Computed values

When TiTa5C6 (space group C2/m) is calculated with r²SCAN, the photon-energy span of the hyperbolic band is 0.00 eV, the CIE 1976 a,b chroma is 19, the color coordinate L* is 72, the a* is 9, the b* is 17 and the minimum plasma energy over polarizations is 6.99 eV. When Y3Si2 (space group P4/mbm) is calculated with r²SCAN, the photon-energy span of the hyperbolic band is 0.00 eV, the CIE 1976 a,b chroma is 4, the color coordinate L* is 74, the a* is -4, the b* is 0.0 and the minimum plasma energy over polarizations is 2.40 eV. When WSi (space group P-6m2) is calculated with r²SCAN, the photon-energy span of the hyperbolic band is 0.00 eV, the CIE 1976 a,b chroma is 3, the color coordinate L* is 67, the a* is 3, the b* is 0.0 and the minimum plasma energy over polarizations is 3.58 eV. We ran r²SCAN on Pu2Cu17 (space group R-3m) and found that its photon-energy span of the hyperbolic band is 0.00 eV, its CIE 1976 a,b chroma is 4, its color coordinate L* is 81.8, its a* is 4, its b* is 1 and its minimum plasma energy over polarizations is 2.94 eV.